crystal, symmetry, method, "cell volume V (hexagonal axes, Z = 6) [Å³]"
rhombohedral BiI3, R-3, r²SCAN+D4, 1060